Formula, Space group, Functional, Result
AgBaS2, "Cmcm, No. 63", r²SCAN, unit cell volume (16 atoms) 424.6 Å³
Ge3P4, "P-43m, No. 215", LDA, unit cell volume 136.8 Å³; number of atoms in the cell 7
TiGeSi, C2/c, PBEsol, unit cell volume 176.1 Å³; number of formula units Z 4
Pd4Au5, I4/mmm, SevenNet-0 (machine-learned potential), unit cell volume 304.7 Å³; number of formula units Z 2
ilmenite-type NiTiO3, -, MACE-MPA-0 (machine-learned potential), "unit cell volume (hexagonal axes, 30 atoms) 313.3 Å³"
Cs2MgPbCl6, Fm-3m, HSE06, unit cell volume (40 atoms) 1246 Å³
Bi2SeS2, "R-3m, No. 166", r2SCAN+D4, "unit cell volume (hexagonal axes, Z = 3) 411.0 Å³"
Nb4Sc4Ba7RbO24, "P-43m, No. 215", PBEsol, unit cell volume (Z = 1) 550.0 Å³; volume per atom 13.75 Å³